DFT results

At the PET-OMAD-S (machine-learned potential) level, Ta₄RhGa [I422] shows a unit cell volume (Z = 2) of 198.7 Å³ and a volume per atom of 16.56 Å³.

At the GGA-PBE level, half-Heusler LuPtBi [F-43m] shows a volume of the unit cell (Z = 4) of 298.3 Å³.